Ag₂InSbSe₄ (Cccm) by r²SCAN => volume of the conventional unit cell 740.5 Å³, number of formula units Z 4
S₃SbTl₃ (R3m) by r2SCAN+rVV10 => volume of the conventional unit cell (hexagonal axes, Z = 3) 580.6 Å³, volume per atom 27.65 Å³
CuMo₂NbS₆ (Pnma) by r2SCAN+rVV10 => volume of the conventional unit cell 702.8 Å³, number of atoms in the cell 40, volume per atom 17.57 Å³
AlB2-type B₂Nb by GGA-PBE => volume of the conventional unit cell (Z = 1) 27.84 Å³
In₃LaO₆ (Cmcm) by r²SCAN => volume of the conventional unit cell 1105 Å³, number of atoms in the cell 80
NbO₈TiVW (Cm) by MACE-MPA-0 (machine-learned potential) => volume of the conventional unit cell (24 atoms) 326.0 Å³, volume per atom 13.58 Å³
Bi2AsSe2 (C2/m) by GGA-PBEsol => volume of the conventional unit cell (Z = 4) 534.9 Å³
CoGe₂Li (Cmcm) by r²SCAN => volume of the conventional unit cell 227.7 Å³, number of formula units Z 4
LaRb₂Te₄Y (P2/m) by r²SCAN => volume of the conventional unit cell (8 atoms) 316.4 Å³
CoMnNi₂ (Pmmm) by GGA-PBE => volume of the conventional unit cell (4 atoms) 45.84 Å³, volume per atom 11.46 Å³
TmNi2B2C (I4/mmm) by GGA-PBE => volume of the conventional unit cell (Z = 2) 129.6 Å³
Cs₂P₂Pd (Cmcm) by GGA-PBE => volume of the conventional unit cell 661.4 Å³, number of atoms in the cell 20, volume per atom 33.07 Å³